Calculated properties

We ran r2SCAN on Zn2Y7H10 (I4/mmm, no. 139) and found that its cell volume (38 atoms) is 534.3 Å³ and its volume per atom is 14.06 Å³.